DFT results

## Au4GaSn2Sb (P2/m), Sb-121 Mossbauer data
r²SCAN results
Sb isomer shift δ (vs. InSb): -1.77 mm/s
nuclear quadrupole coupling constant of antimony: -1.81 mm/s
Vzz at the Sb nucleus: 4.13 ×10²¹ V/m²
Sb quadrupolar asymmetry parameter ηQ: 0.66

## HfSbS (C2/m), Sb-121 Mossbauer data
r²SCAN results
Sb isomer shift δ (vs. InSb): -0.82 mm/s
nuclear quadrupole coupling constant of antimony: 10.81 mm/s
Vzz at the Sb nucleus: -24.7 ×10²¹ V/m²
Sb quadrupolar asymmetry parameter ηQ: 0.73

## La2Ni8Sb (Amm2), 121Sb Mössbauer spectrum
r²SCAN results
Sb isomer shift δ (vs. InSb): 2.33 mm/s
nuclear quadrupole coupling constant of antimony: -0.51 mm/s
Vzz at the Sb nucleus: 1.17 ×10²¹ V/m²
Sb quadrupolar asymmetry parameter ηQ: 0.41

## Rb2AgSbS4 (P21/c), 121Sb Mössbauer spectrum
r²SCAN+rVV10 results
Sb isomer shift δ (vs. InSb): 2.42 mm/s
nuclear quadrupole coupling constant of antimony: -1.44 mm/s
Vzz at the Sb nucleus: 3.28 ×10²¹ V/m²
Sb quadrupolar asymmetry parameter ηQ: 0.70

## Ag2Au3Sb (Cmmm), 121Sb Mössbauer spectrum
r²SCAN results
Sb isomer shift δ (vs. InSb): -2.52 mm/s
nuclear quadrupole coupling constant of antimony: 2.59 mm/s
Vzz at the Sb nucleus: -5.90 ×10²¹ V/m²
Sb quadrupolar asymmetry parameter ηQ: 0.08

## LiCdSb (F-43m), 121Sb Mössbauer spectrum
r²SCAN+rVV10 results
Sb isomer shift δ (vs. InSb): 1.30 mm/s
nuclear quadrupole coupling constant of antimony: 0.00 mm/s

## Y5RuSb2 (Pnma), Sb-121 Mossbauer data
r²SCAN+rVV10 results
Sb isomer shift δ (vs. InSb): 1.75 mm/s
nuclear quadrupole coupling constant of antimony: 1.78 mm/s
Vzz at the Sb nucleus: 4.07 ×10²¹ V/m²
Sb quadrupolar asymmetry parameter ηQ: 1

## La2Au4SnSb (P-3m1), Sb-121 Mossbauer data
r²SCAN results
Sb isomer shift δ (vs. InSb): -0.27 mm/s
nuclear quadrupole coupling constant of antimony: 9.29 mm/s
Vzz at the Sb nucleus: -21.2 ×10²¹ V/m²
Sb quadrupolar asymmetry parameter ηQ: 0.00

## CsPaSb2 (R-3m), 121Sb Mössbauer spectrum
r²SCAN+rVV10 results
Sb isomer shift δ (vs. InSb): 0.50 mm/s
nuclear quadrupole coupling constant of antimony: -2.25 mm/s
Vzz at the Sb nucleus: 5.13 ×10²¹ V/m²
Sb quadrupolar asymmetry parameter ηQ: 0.00

## BaPt2SbAs (P21/m), 121Sb Mössbauer spectrum
r²SCAN results
Sb isomer shift δ (vs. InSb): 0.87 mm/s
nuclear quadrupole coupling constant of antimony: -2.90 mm/s
Vzz at the Sb nucleus: 6.61 ×10²¹ V/m²
Sb quadrupolar asymmetry parameter ηQ: 0.05

## InAlSb2 (I-42d), Sb-121 Mossbauer data
r²SCAN+rVV10 results
Sb isomer shift δ (vs. InSb): 0.98 mm/s
nuclear quadrupole coupling constant of antimony: 2.34 mm/s
Vzz at the Sb nucleus: -5.34 ×10²¹ V/m²
Sb quadrupolar asymmetry parameter ηQ: 0.80

## CaBi2Sb (P4/mmm), Sb-121 Mossbauer data
r²SCAN+rVV10 results
Sb isomer shift δ (vs. InSb): -2.61 mm/s
nuclear quadrupole coupling constant of antimony: -12.01 mm/s
Vzz at the Sb nucleus: 27.4 ×10²¹ V/m²
Sb quadrupolar asymmetry parameter ηQ: 0.00

## EuYb2SbBr3 (P4/mmm), Sb-121 Mossbauer data
r²SCAN+rVV10 results
Sb isomer shift δ (vs. InSb): 1.77 mm/s
nuclear quadrupole coupling constant of antimony: 1.79 mm/s
Vzz at the Sb nucleus: -4.09 ×10²¹ V/m²
Sb quadrupolar asymmetry parameter ηQ: 0.00